Within SevenNet-0 (machine-learned potential), trigonal NiCuAl3 in No. 156 is found to have a bulk modulus of 127 GPa.
Within r2SCAN, trigonal LiLuZnF6 in No. 149 is found to have an electronic part of the relative permittivity (ε_el) of 2.28, a lowest zone-center optical phonon frequency of 116 cm-1 and a maximum phonon frequency ω_max at Γ (with NAC) of 536 cm-1.
monoclinic HfO2 (under 5 GPa) was studied in HSE06@PBE, where its theoretical E_gap equals 6.0 eV. In experiments on HfO2 (monoclinic, P21/c) at ambient pressure, the band gap is 5.7 eV.
Within PBEsol, tetragonal LaRePO in No. 129 is found to have an electron-phonon-coupling-weighted log-average phonon energy of 11.4 meV, a λ_L (clean limit) of 70 nm, a ξ_clean of 93 nm, a relative spread of the superconducting gap Δ_k across the Fermi surface of 100 % and a λ × mean-squared phonon energy of 213 meV².
Within PBEsol, Pt in Fm-3m (at 4.5 GPa) is found to have an a-axis length of 3.897 Å, a density of 21.89 g cm⁻³, an average nearest-neighbour interatomic distance of 2.756 Å, a shortest bond length from Pt to its first coordination sphere of 2.756 Å, a d_max from Pt to its first coordination shell of 2.756 Å and a ΔV/V of -1.480 %. Measurements on Pt (cubic, Fm-3m) at ambient pressure find a = 3.92 Å and a density of 21450 kg/m³, or 21.45 g/cm³ (293 K).
hexagonal MnAuGa in No. 189 was studied in r2SCAN, where its ΔH_f equals -0.3 eV/atom.
XeCl2 in Ibam was studied in HSE06, where its theoretical direct band gap equals 3.98 eV.
orthorhombic CaAlF5 in No. 20 was studied in r2SCAN, where its density equals 3.09 g cm⁻³, its decomposition energy (negative if stable) equals 34 meV per atom and its atomization energy per atom equals 5.43 eV/atom.
Within HSE06, monoclinic RuPo2 in No. 11 is found to have a theoretical E_gap of 0.0 eV.
cubic IrAu in No. 221 was studied in PBEsol, where its volume per atom equals 15 Å3/atom.
Po2S3 in Pnma was studied in r2SCAN, where its total magnetic moment per atom equals 0.0 μB per atom.
B2 ScAu was studied in PET-OMAD-S (machine-learned potential), where its G_Hill equals 39.21 GPa, its aggregate Young's modulus Y (VRH) equals 105.0 GPa, its c11 equals 142.0 GPa, its c12 equals 91.42 GPa, its c44 equals 52.60 GPa and its ν_H equals 0.338.
Within PBEsol, ZnTe (under 3 GPa) is found to have a G_Hill of 24.50 GPa, an aggregate Young's modulus Y (VRH) of 65.22 GPa, a c11 of 84.77 GPa, a c12 of 54.03 GPa and a c44 of 33.49 GPa. Measurements on ZnTe (F-43m) at ambient pressure find a shear modulus of 23.5 GPa and a Young's modulus of 61.1 GPa. Measurements on ZnTe (cubic, F-43m) at ambient pressure find a C11 of 71.5 GPa (single crystal, 298 K), a C12 of 40.9 GPa and a C44 of 31.2 GPa.
orthorhombic RaSi in No. 63 was studied in PBEsol, where its ρ_ph(300 K) along the most conductive axis equals 23.66 uOhm cm, its electrical resistivity anisotropy ratio (max/min) equals 6.45, its phonon contribution to the electrical resistivity at 77 K (Ziman formula) equals 8.55 uOhm cm, its temperature coefficient of resistivity (TCR) due to electron-phonon scattering at 300 K equals 0.36 % per K, its Drude relaxation time at 300 K equals 17.6 fs and its ħω_p (PBEsol) equals 2.39 eV.
K2CaAs2 in Immm was studied in r²SCAN+rVV10, where its theoretical E_gap equals 0.2 eV.
tetragonal LaAu2Cd2 in No. 139 was studied in r2SCAN, where its theoretical E_gap equals 0.0 eV.
Within PET-OMAD-S (machine-learned potential), GaF3 in R-3c (remark: without LO-TO splitting) is found to have a highest Γ-point phonon frequency of 636 cm-1.
Within rev-vdW-DF2, orthorhombic PbSnI4 in No. 26 is found to have a density of 5.53 g cm⁻³ and a decomposition energy (negative if stable) of 1 meV per atom.
Within PET-OMAD-S (machine-learned potential), AgMgPdSn in F-43m (on the lattice of LiMgPdSn) is found to have a lowest zone-center optical phonon frequency (negative if imaginary) of 99.03 cm-1.
Within r²SCAN+rVV10, rhombohedral Al3CrO4(OH)4 in No. 160 is found to have a density of 3.44 g cm⁻³, a decomposition energy (negative if stable) of 31 meV per atom and an atomization energy per atom of 5.32 eV/atom.
chalcopyrite CuBSe2 was studied in r2SCAN, where its total magnetic moment per atom equals 0.0 μB per atom.
polar orthorhombic ZrO2 was studied in r2SCAN, where its density equals 5.99 g cm⁻³, its decomposition energy (negative if stable) equals 17 meV per atom and its atomization energy per atom equals 7.52 eV/atom. Measurements on ZrO2 (monoclinic, P21/c) find a cohesive energy of 7.63 eV per atom (atomization enthalpy at 298 K, thermochemical cycle). Measurements on ZrO2 (phase not stated) find a density of 6.1 g/cm³ (structural zirconia ceramic).
Within r2SCAN, hexagonal Eu2HF3 in No. 189 (remark: the magnetic order is undecided) is found to have a maximum local magnetic moment of 6.76 Bohr magnetons, a saturation magnetisation μ_0M_s of 1.86 T and a FM stabilisation energy against the most favourable competing order of 1 meV per magnetic atom.
Within PBE, hexagonal Laves phase VBe2 is found to have a ΔH_f of -0.2 eV/atom.
Within r2SCAN, hexagonal Nb5Ge3B in No. 193 is found to have a density of 8.33 g cm⁻³, a decomposition energy (negative if stable) of -9 meV per atom, an atomization energy per atom of 6.19 eV/atom and a density of states at the Fermi level of 0.49 per eV per atom.
SnSi2C3 in P3m1 was studied in SevenNet-l3i5 (machine-learned potential), where its lowest zone-center optical phonon frequency (negative if imaginary) equals 118.3 cm-1.
BaNi3As3 in Pm-3n was studied in r2SCAN, where its density equals 6.51 g cm⁻³, its decomposition energy (negative if stable) equals 65 meV per atom, its atomization energy per atom equals 4.08 eV/atom and its density of states at the Fermi level equals 0.71 per eV per atom.
Within PBEsol+DMFT at 600 K with a fixed double counting, orthorhombic SmMnCoSiC in No. 36 (remark: 4f levels left out) is found to have a DMFT magnetic-ion character of the band-edge states (lesser of the two edge values, 0 if there is no gap or a broad band defines it) of 0.0 %.
cubic SmRhBi in No. 216 was studied in PBE, where its density equals 9.97 g cm⁻³, its decomposition energy (negative if stable) equals 23 meV per atom and its density of states at the Fermi level equals 1.26 per eV per atom.
trigonal La2BI2 in No. 164 was studied in PBE, where its maximum local magnetic moment equals 0.50 Bohr magnetons, its saturation magnetisation μ_0M_s equals 0.06 T, its absolute value of the spin polarization at E_F equals 97 % and its FM stabilisation energy against the most favourable competing order equals 0.0 meV per magnetic atom.
zinc blende LiI in No. 216 was studied in HSE06, where its theoretical direct band gap equals 5.47 eV. As measured, LiI (rock salt, Fm-3m) has a band gap of 6.1 eV (mostly low-temperature values).
Within r²SCAN+U, orthorhombic MnH2F4 in No. 43 is found to have a ΔH_f of -2.2 eV/atom.